Calculated properties

Ni1 Pd2 Pt6 (space group C2/m)
functional: r²SCAN
cell volume V: 266.6 Å³
number of formula units Z: 2

O4 Si1 Zn2 (space group I-42m)
functional: LDA
conventional cell volume (Z = 2): 163.1 Å³
volume per atom: 11.65 Å³

Au1 Ca2 O6 Ru1 (space group R3)
functional: PBEsol
cell volume V (hexagonal axes, Z = 3): 367.7 Å³
volume per atom: 12.26 Å³

Hf1 Se3 Sr1 (space group Cmcm)
functional: r2SCAN+rVV10
unit-cell volume (20 atoms): 507.6 Å³
volume per atom: 25.38 Å³

SrAuO2 (space group R-3m)
functional: r2SCAN+D3(BJ)-ATM
unit cell volume (hexagonal axes, 12 atoms): 236.1 Å³

C1 N1 Zr2 (space group R-3m)
functional: PBEsol
cell volume V (hexagonal axes, Z = 3): 147.6 Å³
volume per atom: 12.30 Å³

C3 Ge2 Si3 (space group C2)
functional: PET-OMAD-S+D3(BJ) (machine-learned potential)
conventional cell volume: 206.3 Å³
number of atoms in the cell: 16

B1 La1 Pt1 Rh2 (space group P4/mmm)
functional: r²SCAN
cell volume V: 79.37 Å³
number of formula units Z: 1

Ti4 Zn1 (space group I4/mmm)
functional: PBEsol
remark: doubtful: it relaxed to a cell whose proportions differ from the given one's by over 8%
unit-cell volume (10 atoms): 159.9 Å³

Ni1 Sc1 Si1 (space group Pnma)
functional: r2SCAN+rVV10
unit cell volume: 175.4 Å³
number of atoms in the cell: 12

Cu1 Ni1 Sb1 (space group P6_3/mmc)
functional: r²SCAN
volume of the conventional unit cell (Z = 2): 90.30 Å³

Hf1 Pt1 S2 Se2 (space group P3m1)
functional: r2SCAN+rVV10
cell volume: 132.2 Å³
number of formula units Z: 1

As2 In3 P1 (space group Cmc2_1)
functional: PET-OMat-S (machine-learned potential)
volume of the unit cell: 685.3 Å³
number of formula units Z: 4

Ge1 Te2 (space group I-42d)
functional: r2SCAN+rVV10
conventional cell volume: 406.1 Å³
number of formula units Z: 4

Nb6Ni7 μ phase
functional: PET-OMat-S (machine-learned potential)
conventional cell volume (hexagonal axes, Z = 3): 545.6 Å³

Cd4 S1 Se2 Te1 (space group Cm)
functional: PBEsol
unit cell volume (16 atoms): 460.1 Å³
volume per atom: 28.75 Å³

Ir1 Rh1 Sn4 (space group P4/mmm)
functional: MS-B86bl
unit cell volume: 127.8 Å³
number of formula units Z: 1

tetragonal KNbO3
functional: vdW-DF-cx
unit cell volume: 64.50 Å³
number of atoms in the cell: 5
volume per atom: 12.90 Å³

Cd1 S3 Se2 Zn4 (space group R3m)
functional: PET-MAD-S 1.6 (machine-learned potential)
unit-cell volume (hexagonal axes): 658.0 Å³
number of formula units Z: 3

Li5AgCu4 (space group Cmmm)
functional: HSE06
unit cell volume: 286.2 Å³
number of atoms in the cell: 20
volume per atom: 14.31 Å³

Ga1 Mg3 N1 (space group Pm-3m)
functional: r²SCAN
volume of the conventional unit cell (Z = 1): 76.95 Å³
volume per atom: 15.39 Å³

Ba3 Ga3 Si1 (space group Imm2)
functional: r²SCAN
unit-cell volume (14 atoms): 447.3 Å³
volume per atom: 31.95 Å³

Cd2 Ge1 Sb4 Si1 (space group I-4)
functional: PBEsol
unit cell volume (16 atoms): 485.9 Å³

Ti2ZrC3 (space group I4/mmm)
functional: MACE-MPA-0 (machine-learned potential)
unit cell volume: 136.3 Å³
number of formula units Z: 2
volume per atom: 11.35 Å³

Nb4 Ta1 W1 (space group C2/m)
functional: r²SCAN
unit cell volume: 211.1 Å³
number of atoms in the cell: 12

CsNbB2O6 (space group Pmn21)
functional: HSE06
volume of the unit cell: 298.0 Å³
number of formula units Z: 2

H6 La1 Th2 (space group P-3m1)
functional: r2SCAN+rVV10
conventional cell volume (Z = 1): 125.8 Å³

zinc-blende CdS (space group F-43m)
functional: PBE
cell volume V (Z = 4): 208.8 Å³
volume per atom: 26.09 Å³

Ge6 S3 Se4 Sn1 (space group Cm)
functional: PBEsol
cell volume: 603.8 Å³
number of atoms in the cell: 28
volume per atom: 21.57 Å³

RhNi7 (space group Fm-3m)
functional: HSE06
volume of the conventional unit cell (32 atoms): 374.4 Å³

Cs3 Li1 Rb2 Sb2 (space group R-3m)
functional: PBEsol
conventional cell volume (hexagonal axes): 1016 Å³
number of formula units Z: 3

Ge1 Sb4 Sn1 Te8 (space group P2/m)
functional: PET-OMat-S (machine-learned potential)
unit cell volume: 431.6 Å³
number of atoms in the cell: 14